r2SCAN gives Na2SrCeTe4 [P2/m] a r2SCAN gap without the coupling of 0.58 eV.
r2SCAN with HSE06 band edges predicts that a missing Y atom in CaY2ZrO6 [#146] (site at 0 0 0.72, multiplicity 3, Wyckoff letter a) has a transition level above valence band (+1/0) of 1.10 eV, a transition level below conduction band (+1/0) of 5.13 eV, a transition level above valence band (-2/-3) of 1.92 eV and a transition level below conduction band (-2/-3) of 4.31 eV.
optB88-vdW predicts that Ge2Si [#8] has a theoretical gap between filled and empty levels of 0.193 eV.
r2SCAN + spin-orbit coupling predicts that Ta4FeRh [P4/mcc] has a magnetic anisotropy constant of -7.84 MJ/m³, a magnetic anisotropy energy of -4.8 meV per magnetic atom and a spin magnetisation of 0.10 T.
vdW-DF-cx gives Na5Ca2LaN2 [#164] a theoretical band gap of 0.00 eV.
r2SCAN gives CsScH2As2O8 [#14] a hole mass (at 2° from the normal to the bc plane) of 2.4 m_e, a hole mass (at 2° from c) of 11 m_e and a hole mass (along b) of 16 m_e.
r2SCAN gives U2PtSi2 [#12] a states at Fermi level with spin-orbit coupling of 0.89 per eV per atom.
r2SCAN+U predicts that the (001) surface of MgMo2O4 [Fd-3m] (remark: may be polar) has a surface energy of 1.87 J/m².
PBEsol predicts that Ba2ZnS3 [#62] (temperature: 300) has a lattice thermal conductivity in its best direction at 300 K by the Boltzmann equation in PBEsol of 2.31 W/(m K), a mean lattice thermal conductivity with one isotope of each element at 300 K by the Boltzmann equation in PBEsol of 1.95 W/(m K), a share of the heat-carrying phonons' scattering that is by four-phonon collisions at 300 K by the Boltzmann equation in PBEsol of 4.8 %, a free path beyond which half of the heat is carried at 300 K by the Boltzmann equation in PBEsol of 26.5 nm, a lattice thermal conductivity along a at 300 K by the Boltzmann equation in PBEsol of 1.88 W/(m K) and a lattice thermal conductivity along b at 300 K by the Boltzmann equation in PBEsol of 2.31 W/(m K).
r2SCAN predicts that Ho8CoIn3 [#186] has a volume of 26.4 Å³ per atom.
r2SCAN predicts that Ta3Ir5 [Cmmm] has an electrons per atom (filled shells, Ta 5d) of 3.9, a band centre from the Fermi level (filled shells, Ta 5d) of -3.50 eV, an electrons per atom (filled shells, Ir 5d) of 7.9 and a band centre from the Fermi level (filled shells, Ir 5d) of -3.68 eV.
r2SCAN gives half-Heusler ScRhTe an elastic constant (C11) of 187 GPa, an elastic constant (C12) of 87.5 GPa and an elastic constant (C44) of 53.8 GPa.
r2SCAN predicts that Mg6CuAg [#139] has a shear modulus of 25.6 GPa, a Young's modulus of 65.3 GPa, a Poisson ratio of 0.28, a density of 3.38 g/cm³, a hydrostatic bulk modulus of 47.0 GPa and a universal anisotropy index of 5.3.
r2SCAN predicts that the (11-20) surface of MgZnO2 [P3m1] (ending in MgZnO2 over MgZnO2) has a surface energy of 1.28 J/m².
r2SCAN gives stannite CuZn2GaSe4 a bulk modulus of 67 GPa.
r2SCAN predicts that Bi5Ru2O12 [#12] has a volume of 14.4 Å³ per atom.
r2SCAN+rVV10 predicts that the cubic TiC(100)/cubic Lu2Ti2O7(100) interface (remark: this method failed a lab check: work of separation) has a work of separation of 1.04 J/m².
r2SCAN gives K2BaYF8 [I-4m2] a mean Bader charge (K) of 0.90 e, a mean Bader charge (Ba) of 1.73 e, a mean Bader charge (Y) of 2.42 e and a mean Bader charge (F) of -0.74 e.
r2SCAN gives Ba5Ag [#12] a magnetic moment of 0.00 μB per atom.
HSE06 predicts that LiTl2PSe4 [#82] has a theoretical least direct gap of 2.25 eV, a theoretical band gap with spin-orbit coupling of 2.05 eV and a theoretical least direct gap with spin-orbit coupling of 2.17 eV.
r2SCAN+rVV10 predicts that Re2SCl12 [#11] has a Neel temperature of 13 K, a mean field temperature of 229 K, a Curie Weiss temperature of -246 K, a magnon bandwidth of 21 meV, a fastest magnon speed of 8.8 km/s and a slowest magnon speed of 6.7 km/s.
r2SCAN predicts that Y2CuGe4O12 [#2] (absolute temperature 300 K) has a frequency below which heat is carried (50%) of 56 cm-1 and a frequency below which heat is carried (90%) of 214 cm-1.
r2SCAN gives NaAgS5 [#13] (remark: the crystal is unstable) an energy to give off solid S of -0.30 eV per S atom.
r2SCAN+rVV10 with HSE06 band edges predicts that Pna21 ZnGeN2(010) on F-43m ZnSe(110) has a valence offset (film less substrate) of -0.79 eV and a conduction offset (film less substrate) of 0.13 eV.